Q: What does r2SCAN+rVV10 give for Rb₆AsI₃ (R3̄c, #167)?
A: The magnetic moment is 0.00 μB per formula unit.

Task: estimate the r²SCAN result for Mn₂Ba₂S₅ (C2/m, #12).
Answer: net magnetic moment 0.00 μB per formula unit

Q: What does r2SCAN+U give for Li4Ni3Sn3Nb2O16 (Cm)?
A: The magnetic moment per formula unit is 0.00 μB.

Task: estimate the r²SCAN result for LiTh3AsO5 (P4/nmm).
Answer: magnetic moment 0.00 μB/formula unit

Task: estimate the r²SCAN result for Ag2In4Se7 (C2).
Answer: magnetic moment 0.00 μB per formula unit

Task: estimate the GGA-PBE result for copper(II) sulfide (F4̄3m, #216).
Answer: magnetic moment 0.00 μB/formula unit

Q: What does r2SCAN+U give for WV₂Rb₂TeO₁₂ (C2, #5)?
A: The net magnetic moment is 0.00 μB per formula unit.

Q: What does optPBE-vdW give for CuP₂MoSe₆ (C2/m, #12)?
A: The total spin moment is 0.37 μB/formula unit.

Task: estimate the r²SCAN result for AlCrV₄ (P2/m, #10).
Answer: magnetic moment per formula unit 0.00 μB

Task: estimate the GGA-PBEsol result for AlIn₂CoIr₂Ti₃ (Amm2, #38).
Answer: magnetic moment per formula unit 0.29 μB

Q: What does GGA-PBEsol give for Co₄Ir₂Fe (Amm2, #38) (remark: another spin order may be lower)?
A: The total magnetic moment per formula unit is 8.57 μB.

Task: estimate the r²SCAN result for AgSc₃C (Imma, #74).
Answer: total magnetic moment 0.00 μB/formula unit

Task: estimate the r2SCAN+rVV10 result for KTcO3 (Pm-3m).
Answer: net magnetic moment 0.00 μB per formula unit

Q: What does r2SCAN+rVV10 give for GeSb2Se4 (R-3m)?
A: The net magnetic moment per f.u. is 0.00 Bohr magnetons.

Task: estimate the r2SCAN+rVV10 result for TlPuTe2 (R-3m).
Answer: total magnetic moment 5.0 μB/formula unit

Q: What does r²SCAN give for CoGaF₆ (R3̄, #148) (remark: another spin order may be lower)?
A: The net magnetic moment is 4.0 μB per formula unit.

Q: What does PBE+U give for Co3VAsO8 (C2/m)?
A: The total spin moment is 0.00 μB/formula unit.

Q: What does r²SCAN give for NbPaO₅ (Pbcm, #57)?
A: The magnetic moment is 0.00 μB/formula unit.

Task: estimate the r²SCAN result for AlCu₂Ba₂F₁₁ (P3₂, #145).
Answer: net magnetic moment 0.00 μB/formula unit

Task: estimate the r²SCAN result for CrLi₄N₃ (Cmce, #64).
Answer: net magnetic moment 0.00 μB per formula unit

Q: What does DD-RSH-CAM give for C₁₄H₈Fe₂N₆O₄S₄ (P1̄, #2) (remark: other calculations of this phase find no net moment)?
A: The net magnetic moment is 2.00 μB/formula unit.

Q: What does PBEsol+SOC give for USbBi (P4/nmm, #129) (remark: other calculations of this phase find no net moment)?
A: The total magnetic moment is 1.52 μB/formula unit.

Task: estimate the HSEsol result for Al₄RuAgCo₄ (P2/m, #10) (remark: another spin order may be lower).
Answer: total magnetic moment per formula unit 7.75 μB

Task: estimate the r2SCAN+rVV10 result for NiAs-type cobalt monoantimonide (P6₃/mmc, #194).
Answer: total spin moment per formula unit 0.00 μB